Q: What does r²SCAN give for TaPd5 (space group Cmmm) (remark: without LO-TO splitting)?
A: The highest Γ-point phonon frequency is 215 cm-1.

Q: What does r2SCAN+D3(BJ) give for ZrSnS4 (space group C2/m)?
A: The ΔH_f is -1.16 eV atom⁻¹.

Q: What does MACE-MPA-0 (machine-learned potential) give for Al2PSb (space group Pmc2_1) (under uniaxial strain of +2.4% in the [001] direction)?
A: The strain-induced change in total energy is 5.301 meV per atom and the applied uniaxial stress (σ > 0 for tension) is 2.822 GPa.

Q: What does HSE06+D3 give for GaSeCl (space group Pmn2_1)?
A: The ΔH_f is -1.00 eV atom⁻¹.

Q: What does r²SCAN give for Mg2SnSiAs4 (space group I-4)?
A: The powder SHG coefficient is 67.5 pm/V, the max. d_SHG (all polarizations parallel) is 92.2 pm/V and the Miller coefficient is 0.123 pm/V.

Task: estimate the HSE result for MgIn2O4 (space group Cmce).
Answer: ΔH_f -1.84 eV atom⁻¹

Task: estimate the GGA-PBEsol result for MgYPd (space group Pnma).
Answer: lowest Γ-point phonon frequency excluding acoustic modes (imaginary reported as negative) 73.10 cm-1

Q: What does r2SCAN+rVV10 give for an isolated sheet of SrGe2As2 (space group R-3m) (3 ML)?
A: The cleavage energy is 0.83 J m⁻².

Task: estimate the r2SCAN with spin–orbit coupling result for holes in normal spinel Mg2SnO4 (space group Fd-3m).
Answer: thermoelectric power at room temperature and a carrier density of 1e+18 cm⁻³ 745 uV/K, thermoelectric power at room temperature and a carrier density of 1e+19 cm⁻³ 547 uV/K, thermoelectric power at room temperature and a carrier density of 1e+20 cm⁻³ 350 uV/K and thermoelectric power at room temperature and a carrier density of 1e+21 cm⁻³ 162 uV/K

Q: What does HSE06+D3 give for rocksalt lead selenide?
A: The ΔH_f is -0.61 eV atom⁻¹.
As measured, PbSe (Fm-3m) has a formation enthalpy of -103.2 kJ/mol (clausthalite, 298 K).

Task: estimate the r²SCAN result for a complex of substitutional Ti on the Hf site and substitutional Mg on the Hf site in monoclinic hafnium oxide (space group P2_1/c).
Answer: ε(0/2-) − E_v 0.54 eV and ε(2-/3-) − E_v 3.92 eV

Q: What does r²SCAN give for Sc3Zn9Ga2 (space group Immm)?
A: The avg. Bader charge (Sc) is 1.54 e, the avg. Bader charge (Zn) is -0.43 e and the avg. Bader charge (Ga) is -0.39 e.

Task: estimate the PBE+D3 result for NbCo3 (space group P6_3mc).
Answer: ΔH_f -0.12 eV atom⁻¹
Experiment gives NbCo3 (phase not stated) a formation enthalpy of -14.1 kcal/mol (298 K).

Task: estimate the r²SCAN result for YPdF6 (space group P-1).
Answer: incompressibility 19 GPa

Task: estimate the r2SCAN+U+rVV10 result for MnF5 (space group P2_1).
Answer: 3d orbital population per Mn atom (occupied states) 4.5, DOS-weighted average of E − E_VBM over occupied Mn 3d states -4.12 eV, 2p orbital population per F atom (occupied states) 5.4 and DOS-weighted average of E − E_VBM over occupied F 2p states -2.27 eV

Task: estimate the CHGNet 0.3.0+D3(BJ) (machine-learned potential) result for C4H21NO6 (space group P2_1/m) (P = 2 GPa).
Answer: lowest Γ-point phonon frequency excluding acoustic modes (imaginary reported as negative) 64.97 cm-1

Q: What does r²SCAN give for Ti2Si (space group Pnma)?
A: The 3d orbital population per Ti atom (occupied states) is 3.0, the band center ε_3d − E_F of occupied Ti states is -1.64 eV, the 3p orbital population per Si atom (occupied states) is 3.2 and the band center ε_3p − E_F of occupied Si states is -3.25 eV.

Task: estimate the r2SCAN+U+rVV10 result for C4H6NiO6 (space group P2_1/c).
Answer: incompressibility 16 GPa

Task: estimate the r²SCAN result for CaCuN (space group P4_2/mmc).
Answer: average self-force constant of Ca 114 N/m, average self-force constant of Cu 178 N/m and average self-force constant of N 198 N/m

Task: estimate the r²SCAN result for Y6SiP2Se3 (space group C2/m).
Answer: N_4d(E_F) of Y in states/(eV·Y atom) 0.48, N_3p(E_F) of Si in states/(eV·Si atom) 0.12, N_3p(E_F) of P in states/(eV·P atom) 0.062 and N_4p(E_F) of Se in states/(eV·Se atom) 0.070

Q: What does r2SCAN+rVV10 give for LiTlSnTe2 (space group C2/m)?
A: The avg. Bader charge (Li) is 0.87 e, the avg. Bader charge (Tl) is 0.43 e, the avg. Bader charge (Sn) is 0.60 e and the avg. Bader charge (Te) is -0.95 e.

Task: estimate the r²SCAN result for Ti2FeRh9 (space group P4/mmm).
Answer: nearest-neighbour bond length d(Fe–Rh) 2.67 Å, NN Rh–Rh separation 2.67 Å and nearest-neighbour bond length d(Ti–Rh) 2.69 Å

Task: estimate the r2SCAN+rVV10 result for Tl2SiSeS2 (space group P-1).
Answer: E_hull 0.0 meV per atom, cohesive energy per atom 3.72 eV atom⁻¹, theoretical density 6.02 g cm⁻³ and DFT+SOC formation energy -0.605 eV atom⁻¹

Q: What does r²SCAN give for RbYS4 (space group P4/nbm) (temp. 600 K)?
A: The κ_L,a is 1.9 W/(m·K), the κ_L,b is 1.9 W/(m·K) and the LTC along the c-axis is 0.71 W/(m·K).